DFT results

- NaGaOSe (R3m): the Bethe-Salpeter equation (on r2SCAN's bands) height of the first bright exciton above the lowest singlet 0.000 meV, separation of the lowest singlet from the first that isn't dark 0.000 meV